Computed values

At the LDA (VWN) level, ordered Hf0.5Zr0.5PtPd2 (#123) ((110)-plane biaxial strain: +1.6%) (remark: doubtful: the average over energy may be far from the value at the Fermi level itself, and can even change the other way) shows a D(E) averaged from about 0.2 eV below to about 0.2 eV above EF of 0.288 states/eV per atom.
According to DFT (PBEsol), NiAgPd2In2 (#156) ((11-20)-plane biaxial strain: -1%) has a D(E) averaged from about 0.2 eV below to about 0.2 eV above EF of 0.439 states/eV per atom, an E_strain of 2.322 meV/atom and an avg. in-plane stress (+ = tension) of -2.436 GPa.
At the GAM level, LaPdInGa2 (#44) shows a D(E) averaged from about 0.2 eV below to about 0.2 eV above EF of 0.504 states/eV per atom.
At the r2SCAN meta-GGA level, Mg6Bi2N (#225) shows a D(E) averaged from about 0.2 eV below to about 0.2 eV above EF of 0.339 states/eV per atom.
At the r2SCAN meta-GGA level, the (11-20) surface of Zr3C2 (#166) (film thickness 5.0 Å) shows a D(E) averaged from about 0.2 eV below to about 0.2 eV above EF of 0.706 states/eV per atom.
At the DFT (PBEsol) level, IrCuZnGa (#119) ((001)-plane biaxial strain: +2.4%) shows a D(E) averaged from about 0.2 eV below to about 0.2 eV above EF of 0.342 states/eV per atom, a ⟨vF⟩ of 7.065 10⁵ m/s, an E_strain of 5.932 meV/atom and an avg. in-plane stress (+ = tension) of 2.688 GPa.
According to DFT-LDA, Fe5Zn (#65) has a D(E) averaged from about 0.2 eV below to about 0.2 eV above EF of 0.939 states/eV per atom, an electron spin polarization in an energy window around EF of -9.53 % and a largest local spin magnetic moment μ_spin of 2.158 Bohr magnetons.
According to optPBE-vdW, YZr2Al (#123) has a D(E) averaged from about 0.2 eV below to about 0.2 eV above EF of 0.882 states/eV per atom.
At the HISS level, Y2Mn2Ga2B (#12) ((100)-plane biaxial strain: +1%) (remark: doubtful: it relaxed to a cell whose proportions differ from the given one's by over 8%) shows a D(E) averaged from about 0.2 eV below to about 0.2 eV above EF of 0.253 states/eV per atom, an E_strain of 1.892 meV/atom and an avg. in-plane stress (+ = tension) of 1.826 GPa.
According to DFT (PBEsol), VCu3 (Pm-3m) has a D(E) averaged from about 0.2 eV below to about 0.2 eV above EF of 0.689 states/eV per atom, a ⟨vF⟩ of 3.330 10⁵ m/s, an electron spin polarization in an energy window around EF of -14.79 %, a VRH shear modulus G of 51.32 GPa, an E_VRH of 138.6 GPa and an elastic stiffness c11 of 188.8 GPa.
According to HSE06 hybrid DFT, WSi3C4 (Amm2) has a D(E) averaged from about 0.2 eV below to about 0.2 eV above EF of 0.133 states/eV per atom, a VRH shear modulus G of 128.6 GPa, an E_VRH of 324.7 GPa, a Voigt-Reuss-Hill Poisson ratio ν_VRH of 0.263, a longitudinal sound speed in the polycrystalline material of 8.195 km/s and a speed of sound (shear waves, polycrystal) of 4.648 km/s.
At the BEEF-vdW level, MnFeTe2 (P-4m2) shows a D(E) averaged from about 0.2 eV below to about 0.2 eV above EF of 0.516 states/eV per atom, a ⟨vF⟩ of 3.512 10⁵ m/s, an electron spin polarization in an energy window around EF of 27.21 % and a largest local spin magnetic moment μ_spin of 2.427 Bohr magnetons.
At the DFT (PBEsol) level, A15 Mo3Pt (#223) (under 5 GPa) shows a D(E) averaged from about 0.2 eV below to about 0.2 eV above EF of 0.993 states/eV per atom.
According to WC, Sc4O (#64) has a D(E) averaged from about 0.2 eV below to about 0.2 eV above EF of 1.678 states/eV per atom.
At the r2SCAN meta-GGA level, Pt4AgTiCu4 (#47) (-4.5% biaxial strain parallel to (100), zero out-of-plane strain) shows a D(E) averaged from about 0.2 eV below to about 0.2 eV above EF of 0.423 states/eV per atom, an E_strain of 87.44 meV/atom and an avg. in-plane stress (+ = tension) of -25.27 GPa.
At the TM level, hcp titanium ((10-10)-plane biaxial strain: +1.2%) shows a D(E) averaged from about 0.2 eV below to about 0.2 eV above EF of 1.070 states/eV per atom, a ⟨vF⟩ of 2.788 10⁵ m/s, an E_strain of 2.315 meV/atom and an avg. in-plane stress (+ = tension) of 2.372 GPa.
According to r2SCAN meta-GGA, SiTe2 (silicon ditelluride) (#140) (under 1.5 GPa) has a D(E) averaged from about 0.2 eV below to about 0.2 eV above EF of 0.291 states/eV per atom.
At the r2SCAN meta-GGA level, La2Au3AlSn4 (#115) shows a D(E) averaged from about 0.2 eV below to about 0.2 eV above EF of 0.261 states/eV per atom.
According to HSE12s, La4PTe3 (#166) has a D(E) averaged from about 0.2 eV below to about 0.2 eV above EF of 0.428 states/eV per atom.
According to SCAN, BaNi3Ag2 (#191) (fixed BaPt3Ag2 cell) has a D(E) averaged from about 0.2 eV below to about 0.2 eV above EF of 0.433 states/eV per atom, an electron spin polarization in an energy window around EF of -40.38 % and a largest local spin magnetic moment μ_spin of 0.822 Bohr magnetons.
At the HSE06 hybrid DFT level, YPdAl5 (#123) (-1% uniaxial deformation along [100]) shows a D(E) averaged from about 0.2 eV below to about 0.2 eV above EF of 0.267 states/eV per atom, an E_strain of 1.156 meV/atom and a uniaxial normal stress (compression negative) of -2.024 GPa.
According to LAK, GeWSSe3 (#6) has a D(E) averaged from about 0.2 eV below to about 0.2 eV above EF of 0.207 states/eV per atom.
According to PBEsol+SOC, Zr3RhAl3Sn2 (P-62m) has a D(E) averaged from about 0.2 eV below to about 0.2 eV above EF of 0.849 states/eV per atom.
According to vdW-DF2, CaCrMnP2 (I-4m2) (+3% biaxial strain in the (100) plane, other dimensions held) has a D(E) averaged from about 0.2 eV below to about 0.2 eV above EF of 0.568 states/eV per atom, an electron spin polarization in an energy window around EF of -25.07 % and a largest local spin magnetic moment μ_spin of 1.755 Bohr magnetons.